DFT results

compound  symmetry  case  method  remark  result
Fr2RbMnO4  Imm2  -  r2SCAN+U  -  critical temperature for antiferromagnetic order 0.71 K; mean-field ordering temperature 2.0 K; Weiss constant θ -0.49 K; magnon bandwidth 0.73 meV; maximum spin wave speed c_max 0.37 km s⁻¹
Mg₃(BO₃)(OH)₃  P6₃/m  -  r²SCAN  -  εs 8.0
NbMoN  P4/nmm  (100) surface plane, 12.3 Å thick  optB88-vdW  -  DOS within ~0.2 eV of EF 0.509 states/eV per atom
LaOBr  P4/nmm  under an applied pressure of 1.5 GPa  optB88-vdW  -  minimum optical phonon frequency ω_min at the Γ point (imaginary modes negative) 98.91 cm-1
ZrNi₂Al₅  I4/mmm  point defect W_Zr, site fraction 1/5  optB86b-vdW  -  DOS within ~0.4 eV of EF 0.293 states/eV per atom
73.4HfO₂–13.3Al₂O₃–8.2Sc₂O₃–5.1Ta₂O₅ glass (mol%)  -  -  r²SCAN  a learned potential made the glass  low-frequency dielectric constant 18.677
Y₂TeSe  P4mm  neutral point defect V_Se, 32-atom cell, μi = μi(pure element)  r2SCAN+SOC  doubtful: it includes the strain energy of another functional's geometry  E_f 4.26 eV
Sr₄Sn₄O₁₁  P1  -  r2SCAN + SOC  -  valence-band spin splitting 0.00 meV; spin-splitting parameter α of the valence band 0.06 eV Å; spin splitting of the conduction band 0.00 meV; k-linear conduction-band spin-splitting coefficient 0.11 eV Å
Ag₂In₂SeS₃  C2  (110) surface plane, Ag termination above S and Ag, from the bulk band edges  HSE06  -  surface electron affinity (EA) 4.94 eV
Sc5Ge2Sb2  Cmce  -  r²SCAN  -  compression modulus 77 GPa
RhCuSn4  I41/amd  -  r²SCAN  -  real part ε1 of the complex permittivity for 633 nm light -9.9; imaginary part of the relative permittivity at 633 nm 34
CoSc₂O  R3̄m  -  GGA-PBEsol  -  compression modulus 140 GPa
La2YNi2B2N3  I4/mmm  -  r²SCAN  -  E_f -1.18 eV/atom
NbWSeTe₃  P3m1  -  r2SCAN+rVV10  -  atomic volume 25.3 Å^3/atom
Au2CuAl  Cm  -  r²SCAN  -  Au 5d partial density of states at the Fermi level per eV per Au atom 0.069; Cu 3d partial density of states at the Fermi level per eV per Cu atom 0.091; Al 3p partial density of states at the Fermi level per eV per Al atom 0.30
ZrFe₁₀B₃  Fm3̄m  -  r2SCAN + SOC  -  Zr orbital moment for magnetization along the a axis -0.011 Bohr magnetons
CaBiTaO5  P21/c  (10-1) surface  r²SCAN  -  surface formation energy 0.82 J/m²
Ca₄PdAu  C2/c  -  r²SCAN  -  real part ε1 of the complex permittivity for 633 nm light -9.9; imaginary part of the relative permittivity at 633 nm 8.2
Ca₂CrSbO₆  P2₁/m  absolute temperature 600 K  r2SCAN+U  -  phononic part of the thermal conductivity 3.6 W m-1 K-1; phonon thermal conductivity of the isotopically pure crystal 3.6 W m-1 K-1; lattice thermal conductivity of a polycrystal with 100 nm grains 3.0 W m-1 K-1; lattice thermal diffusivity 1.1 mm²/s; heat capacity at constant volume (Cv) 3.34 MJ/(m³ K); heat-capacity-weighted mean anharmonic linewidth relative to frequency (%) 4.0
C₁₂H₁₄Cl₂N₂OS  P1̄  -  r2SCAN+rVV10  -  average C Bader charge 0.24 e; average H Bader charge 0.11 e; average O Bader charge -1.22 e; average N Bader charge -1.32 e; average S Bader charge -0.01 e; average Cl Bader charge -0.23 e
TiCu₃Zn₄  P4/mmm  neutral point defect V_Zn, 32-site supercell  r²SCAN  -  DOS within ~0.4 eV of EF 0.503 states/eV per atom
Ru₅PtAl₆  Immm  -  r²SCAN  -  ρ × λ (worst axis) 11.6 ×10⁻¹⁶ Ω m²
TlAgAcBr5  C2/c  -  r2SCAN+rVV10  -  first-neighbor distance r(Ag–Br) 2.68 Å; first-neighbor distance r(Ac–Br) 3.00 Å; first-neighbor distance r(Tl–Br) 3.23 Å
MgZnSi₂Sb₄  I4̄  -  PET-OMAD-S (machine-learned potential)  -  single-crystal elastic constant C44 31.95 GPa; largest normal-mode wavenumber at the simulation cell's Brillouin-zone center 333.7 cm-1; isotropic Poisson ratio (VRH) 0.296; polycrystalline P-wave velocity 4.187 km s⁻¹; polycrystalline shear wave velocity 2.254 km s⁻¹; elastic Debye temperature θD 245.4 K
LiCuPdCl₆  P4₂nm  -  r2SCAN shifted to the HSE06 gap  -  theoretical absorption onset relative to the band gap 0.03 eV; photon energy hν at the 10 per micron onset of direct absorption 1.79 eV; linear absorption coefficient (direct transitions, 589 nm) 34 per μm; η_max of an ideal 0.5 μm thick solar cell (direct transitions only) 30.2 %
Ta₂Si₂C₅  P3̄m1  Cu in dilute solid solution  r²SCAN  -  enthalpy of solution of Cu 1.03 eV; heat of solution of copper at its solubility limit 1.03 eV; misfit volume of Cu 5.5 Å3; solution enthalpy difference (at saturation minus from the element) 0.00 eV
LiBiSe₂  R3̄m  -  r2SCAN+rVV10, at 300 K with vibrations  -  V(300 K) from r2SCAN with phonon contributions 24.49 Å^3/atom
PrNiGe₃  Cmmm  -  r²SCAN  -  second-order elastic constant C44 68.5 GPa; second-order elastic constant C55 63.4 GPa; second-order elastic constant C66 75.7 GPa
hexagonal La₂O₃  P3̄m1  nearest-neighbor Ge_La–Ge_La pair  HSE06  the host may rearrange around Ge_La–Ge_La(+3)  pairing energy (Ge_La• + Ge_La• + h⁺ -> (Ge_La-Ge_La)•••, positive if bound) 0.24 eV
SrMnAs2  P4/nmm  -  r²SCAN  -  3d orbital population per Mn atom (occupied states) 5.6; occupied Mn 3d band center relative to the Fermi level -3.50 eV; 4s orbital population per As atom (occupied states) 1.8; occupied As 4s band center relative to the Fermi level -10.77 eV; 4p orbital population per As atom (occupied states) 4.1; occupied As 4p band center relative to the Fermi level -2.75 eV
double perovskite Ba₂DySbO₆  -  point defect Si_Sb  r2SCAN with HSE06 band edges  further charges may be stable  emission FWHM at 300 K for electron capture in charge state 0 0.70 eV
Y₆PtAs₂S₃  C2/m  -  r²SCAN  metallic, and in good metals electrons carry most of the heat  K/μ 1.73; longitudinal sound velocity vL 5.04 km s⁻¹; shear sound velocity 2.88 km s⁻¹; mean sound velocity vm 3.20 km s⁻¹; Debye temperature 335 K; minimal lattice thermal conductivity (k_min) 0.74 W m-1 K-1